[DFT-r2SCAN] La2SnO2S3 [Pnma]: constant-volume heat capacity at 50 K = 48.8 J/(mol K), constant-volume heat capacity at 100 K = 102.4 J/(mol K), constant-volume heat capacity at 200 K = 156.8 J/(mol K), constant-volume heat capacity at 298 K = 177.6 J/(mol K), constant-volume heat capacity at 600 K = 193.6 J/(mol K), constant-volume heat capacity at 1000 K = 197.6 J/(mol K)
[DFT-r2SCAN] CaAu10Ga2 [Fmmm]: ΔE_hull = 42 meV atom⁻¹, cohesion energy = 3.47 eV atom⁻¹, density of states at the Fermi level = 0.27 per eV per atom, γ_bare = 8.3 mJ/(mol K²), volumetric mass density = 14.53 g/cm3, ΔHf (incl. SOC) = -0.239 eV atom⁻¹
[DFT-r2SCAN] LaPt2SnSb [P4/nmm]: ΔE_hull = 33 meV atom⁻¹, cohesion energy = 5.23 eV atom⁻¹, density of states at the Fermi level = 0.37 per eV per atom, γ_bare = 4.35 mJ/(mol K²), volumetric mass density = 11.26 g/cm3, ΔHf (incl. SOC) = -0.985 eV atom⁻¹
[DFT-PBEsol] TaAl [P-6m2]: 298.15 K entropy = 60.62 J/(mol K)
[DFT-r2SCAN] Cu3Sb with 4 of 18 Cu atoms replaced by Pt and 2 of 6 Sb atoms by Bi (remark: it fails the test of stability): volume change vs. the unreacted elements = -10.2 %, formation energy = -0.00450 eV/atom, energy above competing phases = 0.19 eV/atom
[r²SCAN+rVV10] In4AsSe3 [I4/mmm]: ΔE_hull = 80 meV atom⁻¹, cohesion energy = 3.22 eV atom⁻¹, density of states at the Fermi level = 0.33 per eV per atom, γ_bare = 6.24 mJ/(mol K²), volumetric mass density = 6.66 g/cm3
[PBEsol+DMFT] Zr2Ni2Sn [Cmmm], +0.75% biaxial strain in the (010) plane: electronic heat capacity coefficient = 7.895 mJ/(mol K²)
[PBEsol+DMFT] V4Fe5Al(110) slab [P4/mmm], 4.0-Å-thick slab: electronic heat capacity coefficient = 51.47 mJ/(mol K²)
[DFT-r2SCAN] SrMg2MnN4 [Pmn21]: ΔE_hull = 137 meV atom⁻¹, cohesion energy = 4.17 eV atom⁻¹, density of states at the Fermi level = 0.09 per eV per atom, γ_bare = 1.68 mJ/(mol K²), volumetric mass density = 3.79 g/cm3
[DFT-r2SCAN] HoRh2B2C [I4/mmm]: ΔE_hull = 3 meV atom⁻¹, density of states at the Fermi level = 0.33 per eV per atom, γ_bare = 4.68 mJ/(mol K²), volumetric mass density = 9.21 g/cm3
[DFT-r2SCAN] Sc3Fe4Ge2Si2 [Immm]: ΔE_hull = 23 meV atom⁻¹, cohesion energy = 4.91 eV atom⁻¹, density of states at the Fermi level = 0.62 per eV per atom, γ_bare = 16.1 mJ/(mol K²), volumetric mass density = 5.52 g/cm3
[DFT-r2SCAN] CsBe4As3 [P4/mmm]: 298.15 K entropy = 216.72 J/(mol K)
[DFT-r2SCAN] antiperovskite Dy3AlC: ΔE_hull = 0.0 meV atom⁻¹, density of states at the Fermi level = 0.12 per eV per atom, γ_bare = 1.40 mJ/(mol K²), volumetric mass density = 7.56 g/cm3
[r²SCAN+U] Rb3Pu2Br8 [C2/m]: ΔE_hull = 60 meV atom⁻¹, density of states at the Fermi level = 0.75 per eV per atom, γ_bare = 23.0 mJ/(mol K²), volumetric mass density = 3.98 g/cm3, Fermi-level density of states g(EF) in the presence of SOC = 0.74 per eV per atom
[r²SCAN+rVV10] NbTe3 [Cmcm]: ΔE_hull = 17 meV atom⁻¹, cohesion energy = 4.00 eV atom⁻¹, density of states at the Fermi level = 0.41 per eV per atom, γ_bare = 3.88 mJ/(mol K²), volumetric mass density = 7.37 g/cm3, ΔHf (incl. SOC) = -0.428 eV atom⁻¹
[PBEsol+DMFT] WCo5 [Cmmm], under biaxial strain of +2.4% in the (001) plane, other dimensions fixed: electronic heat capacity coefficient = 41.022 mJ/(mol K²)
[DFT-r2SCAN] YFe4Al8 [I4/mmm]: constant-volume heat capacity at 50 K = 31 J/(mol K), constant-volume heat capacity at 100 K = 133 J/(mol K), constant-volume heat capacity at 200 K = 248 J/(mol K), constant-volume heat capacity at 298 K = 286 J/(mol K), constant-volume heat capacity at 600 K = 315 J/(mol K), constant-volume heat capacity at 1000 K = 321 J/(mol K)
[DFT-r2SCAN] La4Rh [I41/amd]: cohesion energy = 4.62 eV atom⁻¹, density of states at the Fermi level = 0.91 per eV per atom, γ_bare = 10.75 mJ/(mol K²), volumetric mass density = 6.26 g/cm3
[PBEsol+DMFT] gamma-titanium monoaluminide (TiAl), +2.4% [001]/[110] shear strain: electronic heat capacity coefficient = 5.800 mJ/(mol K²)
[DFT-r2SCAN] TiPd4Zn5 [P4/mmm]: ΔE_hull = 34 meV atom⁻¹, cohesion energy = 3.35 eV atom⁻¹, density of states at the Fermi level = 0.39 per eV per atom, γ_bare = 9.1 mJ/(mol K²), volumetric mass density = 9.33 g/cm3
[DFT-r2SCAN] Ni6PdPt12 [R-3]: ΔE_hull = 44 meV atom⁻¹, cohesion energy = 5.35 eV atom⁻¹, density of states at the Fermi level = 1.10 per eV per atom, γ_bare = 49.4 mJ/(mol K²), volumetric mass density = 17.42 g/cm3, ΔHf (incl. SOC) = -0.073 eV atom⁻¹
[r²SCAN+rVV10] a-Ge19Sb49S32 (at.%) (remark: a learned potential made the glass): vibrational entropy at room temperature = 4.74 k_B per atom, phonon zero-point energy = 28.7 meV atom⁻¹
[DFT-r2SCAN] Cu2Al3 in which cobalt replaces 2 of 8 copper atoms: volume change vs. the unreacted elements = 1.01 %, formation energy = -0.315 eV/atom, energy above competing phases = -0.023 eV/atom
[PBEsol+DMFT] La2NiPd3As4 [C222]: electronic heat capacity coefficient = 8.98 mJ/(mol K²)